First-principles data

Compound, Symmetry, Theory, Remark, Net moment [μB/formula unit]
TaMoS4, Cm, r2SCAN, -, 0.00
Ti3InO6, R3, r2SCAN, another spin order may be lower, 3.0
Ti5VCrSb, Pmm2, r2SCAN, -, 0.00
LiMg9Zr10N20, I-4, r2SCAN, -, 0.00
MgCdSi, F-43m, r2SCAN, -, 0.00
skutterudite RhAs3, -, r2SCAN+rVV10, -, 0.00
Li2IrC, Immm, r2SCAN, -, 0.00
ErAg2In, Fm-3m, r2SCAN, 4f moments left out, 0.00
Ca2ThMn4Si4, I4/mmm, r2SCAN, -, 0.00
WCrB, Pnma, r2SCAN, -, 0.00
Fe3Cu3Se4, Cm, PBE, another spin order may be lower, 6.27
Co5Al3, Im-3m, r2SCAN, another spin order may be lower, 5.99